Compound & Space group & Theory & Result \\
\hline
HfPdMn & I4mm & PET-OMat-S (machine-learned potential) & unit-cell volume (6 atoms) 100.1 Å³; volume per atom 16.68 Å³ \\
CrB-type ThIr & - & DFT-PBE & unit-cell volume 189.0 Å³; number of atoms in the cell 8 \\
Co2 Hf3 Li3 & P$\bar{6}$2m & MACE-MPA-0 (machine-learned potential) & unit-cell volume (8 atoms) 135.7 Å³ \\
InScZnO4 & R3m & SevenNet-l3i5 (machine-learned potential) & unit-cell volume (hexagonal axes, 21 atoms) 274.9 Å³ \\
body-centered cubic Au & - & DFT-PBEsol & unit-cell volume (2 atoms) 34.07 Å³ \\
Ag3 Cu1 Se1 Te1 & I2$_{1}$3 & HSE06+D3 & unit-cell volume 976.8 Å³; number of formula units Z 8; volume per atom 20.35 Å³ \\
In1 Ir2 Nb2 & P4/mbm & BEEF-vdW & unit-cell volume (Z = 2) 178.6 Å³; volume per atom 17.86 Å³ \\
InGa6N4As3 & R3m & HSE12s & unit-cell volume (hexagonal axes, Z = 3) 687.6 Å³ \\
Ge1 Si3 Zr8 & P422 & TM & unit-cell volume 231.1 Å³; number of atoms in the cell 12; volume per atom 19.26 Å³ \\
Cu2TlIn5P4S4 & I-42m & hybrid DFT (HSE06) & unit-cell volume 758.4 Å³; number of formula units Z 2; volume per atom 23.70 Å³ \\
Hf1 O8 Si2 Zr1 & I$\bar{4}$ & SevenNet-0+D3(BJ) (machine-learned potential) & unit-cell volume 235.8 Å³; number of formula units Z 2; volume per atom 9.826 Å³ \\
Co & Im-3m & DFT-PBEsol & unit-cell volume (2 atoms) 21.24 Å³ \\
Co8 Nb3 Zn1 & P3m1 & DFT-PBEsol & unit-cell volume 143.9 Å³; number of atoms in the cell 12 \\
Al3 Ru1 & Pmmn & DFT (LDA) & unit-cell volume (8 atoms) 118.7 Å³; volume per atom 14.84 Å³ \\
AuCuSn2 & P-3m1 & PET-OMAD-S (machine-learned potential) & unit-cell volume (Z = 3) 244.2 Å³ \\
CdCuGe2O4 & P4mm & rev-vdW-DF2 & unit-cell volume (Z = 1) 103.6 Å³ \\
Be1 C1 Co2 Mo3 & Fd$\bar{3}$m & DFT (r2SCAN) & unit-cell volume 1306 Å³; number of atoms in the cell 112 \\
Al6 Fe5 & Immm & DFT-PBEsol & unit-cell volume 275.7 Å³; number of atoms in the cell 22 \\
Br8 In3 Tl3 V1 & R$\bar{3}$m & r2SCAN+U+rVV10 & unit-cell volume (hexagonal axes, 45 atoms) 1646 Å³ \\
Mg1 S3 Te2 Zn4 & R3m & DFT (r2SCAN) & unit-cell volume (hexagonal axes, 30 atoms) 713.2 Å³ \\
Pb3 Pd1 Sr1 & I4mm & AM05 & unit-cell volume 290.5 Å³; number of formula units Z 2 \\
Ge1 Mn4 S8 & F$\bar{4}$3m & DFT-PBEsol & unit-cell volume (Z = 4) 803.4 Å³; volume per atom 15.45 Å³ \\
K1 Li1 Te1 & P4/nmm & MACE-MPA-0 (machine-learned potential) & unit-cell volume 180.7 Å³; number of atoms in the cell 6 \\
KLaSe3 & Pmmn & r2SCAN+rVV10 & unit-cell volume 297.9 Å³; number of formula units Z 2 \\